crystal	symmetry	theory	result
intermetallic Ni3Cu3Ga2	Pmmm	r2SCAN meta-GGA	formation energy relative to the convex hull 12 meV/atom; cohesive energy 4.14 eV/atom; Fermi-level density of states 0.29 per eV per atom; Sommerfeld constant without mass enhancement 5.36 mJ/(mol K²); volumetric mass density 9.13 g/cm³
lanthanum rhodium carbide (La3RhC4)	C2/m	r2SCAN meta-GGA	formation energy relative to the convex hull 34 meV/atom; cohesive energy 6.37 eV/atom; Fermi-level density of states 0.22 per eV per atom; Sommerfeld constant without mass enhancement 4.24 mJ/(mol K²); volumetric mass density 6.60 g/cm³
intermetallic Hf3Fe7Co2	R-3m	r2SCAN meta-GGA	formation energy relative to the convex hull 81 meV/atom; cohesive energy 5.27 eV/atom; Fermi-level density of states 0.68 per eV per atom; Sommerfeld constant without mass enhancement 19.2 mJ/(mol K²); volumetric mass density 10.47 g/cm³; energy of formation including the spin-orbit interaction -0.177 eV/atom
lanthanum platinum silver silicide (La2Pt4AgSi3)	P-4m2	r2SCAN meta-GGA	formation energy relative to the convex hull 73 meV/atom; cohesive energy 5.76 eV/atom; Fermi-level density of states 0.39 per eV per atom; Sommerfeld constant without mass enhancement 9.2 mJ/(mol K²); volumetric mass density 10.93 g/cm³; energy of formation including the spin-orbit interaction -0.997 eV/atom
MnFe4	I4/m	r2SCAN meta-GGA	formation energy relative to the convex hull 84 meV/atom; cohesive energy 4.29 eV/atom; Fermi-level density of states 0.76 per eV per atom; Sommerfeld constant without mass enhancement 9.00 mJ/(mol K²); volumetric mass density 7.47 g/cm³
intermetallic SrRuSn4	I4/mcm	r2SCAN meta-GGA	formation energy relative to the convex hull 81 meV/atom; cohesive energy 3.82 eV/atom; Fermi-level density of states 0.34 per eV per atom; Sommerfeld constant without mass enhancement 4.80 mJ/(mol K²); volumetric mass density 6.86 g/cm³; energy of formation including the spin-orbit interaction -0.301 eV/atom
intermetallic Sr3Au2Al9	Immm	r2SCAN meta-GGA	formation energy relative to the convex hull 104 meV/atom; cohesive energy 3.55 eV/atom; Fermi-level density of states 0.35 per eV per atom; Sommerfeld constant without mass enhancement 11.6 mJ/(mol K²); volumetric mass density 4.98 g/cm³; energy of formation including the spin-orbit interaction -0.373 eV/atom
intermetallic MgTiCu4	P4/mmm	r2SCAN meta-GGA	formation energy relative to the convex hull 72 meV/atom; cohesive energy 3.72 eV/atom; Fermi-level density of states 0.44 per eV per atom; Sommerfeld constant without mass enhancement 6.18 mJ/(mol K²); volumetric mass density 6.68 g/cm³
intermetallic MgHfNi2	Fm-3m	r2SCAN meta-GGA	formation energy relative to the convex hull 51 meV/atom; cohesive energy 4.67 eV/atom; Fermi-level density of states 0.63 per eV per atom; Sommerfeld constant without mass enhancement 5.96 mJ/(mol K²); volumetric mass density 9.08 g/cm³; energy of formation including the spin-orbit interaction -0.330 eV/atom
Cs4K3BaCl8	R-3m	r2SCAN+rVV10	formation energy relative to the convex hull 68 meV/atom; cohesive energy 3.41 eV/atom; Fermi-level density of states 0.33 per eV per atom; Sommerfeld constant without mass enhancement 12.3 mJ/(mol K²); volumetric mass density 3.10 g/cm³
intermetallic NbVCrMn	F-43m	r2SCAN meta-GGA	formation energy relative to the convex hull 127 meV/atom; cohesive energy 4.44 eV/atom; Fermi-level density of states 0.54 per eV per atom; Sommerfeld constant without mass enhancement 5.08 mJ/(mol K²); volumetric mass density 7.60 g/cm³
intermetallic Zr5ZnSn3	P6_3/mcm	r2SCAN meta-GGA	formation energy relative to the convex hull 0.0 meV/atom; cohesive energy 5.06 eV/atom; Fermi-level density of states 0.67 per eV per atom; Sommerfeld constant without mass enhancement 14.22 mJ/(mol K²); volumetric mass density 7.60 g/cm³; energy of formation including the spin-orbit interaction -0.645 eV/atom